We ran r2SCAN meta-GGA on GeInN3Zn [#33] and found that its cell volume V (Z = 4) is 303.4 Å³. When GeLiZr [#139] is calculated with DFT (PBEsol), the cell volume V is 208.3 Å³, the number of atoms in the cell is 12 and the volume per atom is 17.36 Å³. We ran PET-OMat-S (machine-learned potential) on AlInN3Sc [#8] and found that its cell volume V is 324.4 Å³, its number of formula units Z is 4 and its volume per atom is 13.51 Å³. When O3Tl4 [#11] is calculated with PBE+D3(BJ), the cell volume V is 278.0 Å³ and the number of formula units Z is 2. When CaF4K2 [#139] is calculated with DFT (PBEsol), the cell volume V (Z = 2) is 256.5 Å³ and the volume per atom is 18.32 Å³. We ran SOGGA on AlGa3Sb4 [#38] and found that its cell volume V is 454.8 Å³ and its number of formula units Z is 2. When AsSbSeTe2 [#8] is calculated with rev-vdW-DF2, the cell volume V (Z = 4) is 590.6 Å³. We ran AM05 on NbScSi4 [#139] and found that its cell volume V is 204.0 Å³, its number of formula units Z is 2 and its volume per atom is 17.00 Å³. We ran PET-MAD-S 1.6 (machine-learned potential) on Pb4S5Zn [#166] and found that its cell volume V (hexagonal axes, 30 atoms) is 730.8 Å³ and its volume per atom is 24.36 Å³. We ran DFT-LDA on BaCaO6Ti2 [#225] and found that its cell volume V (40 atoms) is 469.0 Å³. When YbTaO4 [C2/c] is calculated with r2SCAN meta-GGA, the cell volume V is 284.9 Å³ and the number of atoms in the cell is 24. We ran PET-OMat-S (machine-learned potential) on CuLa2 [#166] and found that its cell volume V (hexagonal axes, Z = 3) is 272.1 Å³ and its volume per atom is 30.23 Å³. We ran r2SCANh on LuInO3 [Ibca] and found that its cell volume V (80 atoms) is 1077 Å³. When Al3Ga3WO12 [R3] is calculated with optB86b-vdW, the cell volume V (hexagonal axes) is 551.5 Å³, the number of atoms in the cell is 57 and the volume per atom is 9.676 Å³. We ran PET-OMAD-S (machine-learned potential) on CuIr2Zn3 [#10] and found that its cell volume V is 78.52 Å³ and its number of atoms in the cell is 6. When Ge2HfMo5 [#115] is calculated with MACE-MPA-0 (machine-learned potential), the cell volume V (8 atoms) is 127.1 Å³ and the volume per atom is 15.89 Å³. When CdCo4O5 [#119] is calculated with DFT (PBEsol), the cell volume V (20 atoms) is 233.9 Å³. We ran r2SCAN meta-GGA on NiSi2Ta5 [#140] and found that its cell volume V (Z = 4) is 500.2 Å³. We ran PBE+D3(BJ) on Sb2Te3 [#166] and found that its cell volume V (hexagonal axes) is 471.7 Å³, its number of formula units Z is 3 and its volume per atom is 31.45 Å³. When cubic perovskite BaO3Ru is calculated with RPBE (remark: doubtful), the cell volume V is 68.28 Å³ and the number of atoms in the cell is 5. We ran PBE+D3(BJ) on Ga6In2S3Se5 [#156] and found that its cell volume V is 391.8 Å³, its number of formula units Z is 1 and its volume per atom is 24.49 Å³. When Br2IIn2Rb [#139] is calculated with DFT-LDA, the cell volume V (12 atoms) is 444.2 Å³ and the volume per atom is 37.01 Å³. We ran HSE06 hybrid DFT on Ti2Nb2Ru [I4/mmm] and found that its cell volume V (10 atoms) is 161.2 Å³. We ran r2SCAN meta-GGA on Li2CuO2 [Immm] and found that its cell volume V (Z = 2) is 96.90 Å³ and its volume per atom is 9.690 Å³.